First-principles data

formula, space group, theory, result
AgCoPO4, P-1, r2SCAN+U+rVV10, unit-cell volume 320.9 Å³; number of formula units Z 4; volume per atom 11.46 Å³
Li16La7Co8InH64, P-3m1, r2SCAN, unit-cell volume 817.9 Å³; number of formula units Z 1